Simulation summary

r²SCAN gives filled skutterudite P₁₂Ru₄Th a S_vib(50 K) of 19 J/(mol K), a S_vib(100 K) of 75 J/(mol K), a S_vib(200 K) of 224 J/(mol K), a S_vib(298 K) of 354 J/(mol K), a S_vib(600 K) of 622 J/(mol K) and a S_vib(1000 K) of 833 J/(mol K).